When Ga2Cu4Sr [I4/mcm] is calculated with r2SCAN, the luminous transmittance of a 10 nm thick film is 45 %, the spectral width of the hyperbolic regime is 0.00 eV and the average interband ε₂ between 800 and 2500 nm is 27.

We ran r2SCAN on La8O5N3 [R-3m] and found that its luminous transmittance of a 10 nm thick film is 92 %, its spectral width of the hyperbolic regime is 0.00 eV and its average interband ε₂ between 800 and 2500 nm is 1.9.